Simulation summary

PET-OMAD-S (machine-learned potential) gives dhcp K [P63/mmc] a volume of the unit cell of 284.2 Å³ and a number of atoms in the cell of 4.

r²SCAN+rVV10 gives C7H12N2O3 [#2] a volume of the unit cell of 397.0 Å³ and a number of atoms in the cell of 48.

PBE predicts that LiMnF3 [R-3c] (remark: not the ground state) has a volume of the unit cell (hexagonal axes, 30 atoms) of 366.3 Å³ and a volume per atom of 12.21 Å³.

AM05 predicts that FeNi2 [#227] has a volume of the unit cell (Z = 8) of 267.2 Å³.

r2SCAN predicts that high-temperature clinoenstatite (MgSiO3) [#15] has a volume of the unit cell of 430.4 Å³, a number of formula units Z of 8 and a volume per atom of 10.76 Å³.

PBE gives Li2Ni2IrSi [#164] a volume of the unit cell of 67.20 Å³ and a number of formula units Z of 1.

SevenNet-0 (machine-learned potential) predicts that Cs2CaI4 [#139] has a volume of the unit cell of 751.7 Å³ and a number of formula units Z of 2.

r2SCAN predicts that ZrFe4Al8 [#139] has a volume of the unit cell of 365.3 Å³ and a number of formula units Z of 2.